First-principles data

Within r2SCAN+rVV10, Ca3AsP (P21/c, no. 14) is found to have an average self-force constant of Ca of 77 N/m, an average self-force constant of As of 86 N/m and an average self-force constant of P of 96 N/m.
Within r²SCAN, Ca2CuFeO3Se (P4/nmm, no. 129) is found to have a B/G of 2.01, a longitudinal elastic wave velocity (vl) of 5.98 km s⁻¹, a transverse elastic wave velocity vt of 3.27 km s⁻¹, a mean acoustic wave velocity of 3.64 km s⁻¹, a T_Debye of 449 K and a κL,min of 1.2 W/(m K).
Within HSEsol, a neutral vacancy on the carbon sublattice (VC) in Zr3AlCN (P-3m1, no. 164) (36-atom host supercell) is found to have a N(E) within ~0.4 eV of EF of 0.355 states/eV per atom.
Within HSE12, D019 MoIr3 is found to have a computed E_gap of 0.0 eV.
Within r²SCAN, ordered TiFeRhIn0.5Ga0.5 (P-4m2, no. 115) is found to have a plasma frequency ωp of 2.79 eV, a root-mean-square Fermi velocity of 3.39 ×10⁵ m/s, a resistivity–mean free path product (ρλ) of 23.5 ×10⁻¹⁶ Ω m², a minimum plasma energy ħω_p of 2.70 eV, a ħω_p (max) of 2.96 eV and a resistivity–mean free path product along the best axis of 21.5 ×10⁻¹⁶ Ω m².
P-type conduction in SrHfSi3O9 (P-6c2, no. 188) was studied in HSE06 + spin-orbit coupling, where its Seebeck coefficient α for a doping density of 1e+18/cm³ at 300 K equals 704 uV/K, its Seebeck coefficient α for a doping density of 1e+19/cm³ at 300 K equals 505 uV/K, its Seebeck coefficient α for a doping density of 1e+20/cm³ at 300 K equals 307 uV/K and its Seebeck coefficient α for a doping density of 1e+21/cm³ at 300 K equals 113 uV/K.
Ru2NiAgAl6 (Amm2, no. 38) was studied in AM05 (remark: doubtful: it includes the strain energy of another functional's geometry), where its formation enthalpy equals -0.5 eV atom⁻¹.
Within HSEsol, HfTa2NbC4 (P4/mmm, no. 123) is found to have a N(E) within ~0.2 eV of EF of 0.268 states/eV per atom.
TiMnIrSi (F-43m) was studied in r²SCAN, where its B/G equals 1.87, its longitudinal elastic wave velocity (vl) equals 6.47 km s⁻¹, its transverse elastic wave velocity vt equals 3.61 km s⁻¹, its mean acoustic wave velocity equals 4.02 km s⁻¹, its T_Debye equals 513 K and its κL,min equals 1.4 W/(m K).
KYbFeO3 (Cmcm, no. 63) was studied in r2SCAN+U shifted to the HSE06 gap, where its computed absorption onset energy minus bandgap equals 0.00 eV, its direct-transition absorption onset at α = 10 × 10⁴ cm⁻¹ equals 2.54 eV, its absorption coefficient at 589 nm from direct transitions equals 0.00 per μm and its ideal solar conversion efficiency of a 0.5 micron thick PV cell without phonon-assisted absorption equals 13.7 %.
Within r2SCAN+U+rVV10, TlCrBr2F (P4/mmm) is found to have a plasma frequency ωp of 0.89 eV, a root-mean-square Fermi velocity of 2.78 ×10⁵ m/s, a resistivity–mean free path product (ρλ) of 177 ×10⁻¹⁶ Ω m², a minimum plasma energy ħω_p of 0.08 eV, a ħω_p (max) of 1.09 eV and a resistivity–mean free path product along the best axis of 118 ×10⁻¹⁶ Ω m².
C7H9LiO9S (P-1) was studied in r2SCAN+rVV10, where its energy above the ground-state hull equals 110 meV atom⁻¹, its energy of cohesion equals 4.79 eV atom⁻¹ and its mass density equals 1.86 g/cm^3.